DFT results

Crystal & Symmetry & Functional & Result \\
\hline
triclinic BaFe2(AsO4)2 & P1 & r2SCAN+U & volume of the conventional unit cell 173.8 Å³; number of formula units Z 1 \\
trigonal W2AgTe4 & P3m1 & r2SCAN+rVV10 & volume of the conventional unit cell 173.3 Å³; number of atoms in the cell 7 \\
LaTi2Si4 & I4/mmm & DFT-PBEsol & volume of the conventional unit cell 233.7 Å³; number of atoms in the cell 14 \\
monoclinic Cu3Sc2AlO6 & C2/m & DFT (LDA) & volume of the conventional unit cell 270.9 Å³; number of formula units Z 2 \\
Se & R-3m & PBEsol+D3(BJ) & volume of the conventional unit cell (hexagonal axes) 139.8 Å³; number of atoms in the cell 6 \\
hexagonal GaAlS2 & P-6m2 & DFT (LDA) & volume of the conventional unit cell (8 atoms) 165.7 Å³ \\
zinc-blende SiGe & - & DFT-r2SCAN & volume of the conventional unit cell 170.4 Å³; number of atoms in the cell 8 \\
Sr2Nb5O9 & P4/mmm & DFT-r2SCAN & volume of the conventional unit cell (Z = 1) 207.4 Å³ \\
tetragonal Hf2LiIn & P4/mmm & WC & volume of the conventional unit cell (4 atoms) 77.02 Å³; volume per atom 19.26 Å³ \\
In4AlPSb4 & R3m & DFT-PBEsol & volume of the conventional unit cell (hexagonal axes) 947.0 Å³; number of formula units Z 3 \\
Ir2O3 & Pnma & DFT-PBE & volume of the conventional unit cell 295.4 Å³; number of atoms in the cell 20; volume per atom 14.77 Å³ \\
rhombohedral Sc4RhPd2Ag & R-3m & SevenNet-0 (machine-learned potential) & volume of the conventional unit cell (hexagonal axes) 441.6 Å³; number of atoms in the cell 24; volume per atom 18.40 Å³ \\
cubic CoSbSe & P2_13 & r2SCAN+rVV10 & volume of the conventional unit cell (12 atoms) 214.3 Å³; volume per atom 17.86 Å³ \\
Nb4O5 & P42/nmc & DFT-PBEsol & volume of the conventional unit cell (Z = 2) 209.7 Å³ \\
tetragonal SrMgAuSi2 & I-4m2 & r2SCAN+rVV10 & volume of the conventional unit cell 202.5 Å³; number of formula units Z 2 \\
pyrochlore Hg2Os2O7 & - & DFT-r2SCAN & volume of the conventional unit cell (88 atoms) 1088 Å³ \\